C$_{4}$H$_{9}$Br$_{3}$FMnN (space group P2$_{1}$, No. 4) | r2SCAN+rVV10 | m*$_{h}$,a: 2.8 mₑ | hole eff. mass (b direction): 10 mₑ